Simulation summary

compound  symmetry  functional  remark  result
Mg3ZnN  Pm-3m, no. 221  r2SCAN+rVV10  -  cell volume V 76.15 Å³; number of formula units Z 1; volume per atom 15.23 Å³
ordered PbS0.2Te0.8  R-3m, no. 166  MS2  -  cell volume V (hexagonal axes) 958.7 Å³; number of atoms in the cell 30
α-GeTe  -  r2SCAN meta-GGA  -  cell volume (hexagonal axes) 167.5 Å³; number of atoms in the cell 6
ZnSnN2  R3m  GGA-PBE  -  unit cell volume (hexagonal axes, 12 atoms) 168.6 Å³; volume per atom 14.05 Å³
Li3Ga2  R-3m, no. 166  MACE-MPA-0 (machine-learned potential)  -  cell volume V (hexagonal axes, Z = 3) 227.0 Å³
BaGeAs2O6  P-3m1, no. 164  HSE06 hybrid DFT  -  unit cell volume 168.5 Å³; number of atoms in the cell 10
Ca2CN2Cl2  C2/m  GGA-PBEsol  -  volume of the unit cell 249.8 Å³; number of atoms in the cell 14
ordered Ga0.5Al0.5P  P-4m2, no. 115  RPBE  -  unit cell volume (4 atoms) 86.31 Å³
Mg3WO6  P21/c  HSE06 hybrid DFT  -  volume of the conventional unit cell 203.8 Å³; number of atoms in the cell 20
LuTi5  P6/mmm  MACE-MPA-0 (machine-learned potential)  doubtful: it relaxed to a cell whose proportions differ from the given one's by over 8%  volume of the conventional unit cell (6 atoms) 124.5 Å³
TbNiC2  Amm2, no. 38  r2SCAN meta-GGA  -  volume of the conventional unit cell 97.36 Å³; number of formula units Z 2; volume per atom 12.17 Å³
SrLiBi  P-6m2, no. 187  PET-OMat-S (machine-learned potential)  -  unit cell volume 92.77 Å³; number of formula units Z 1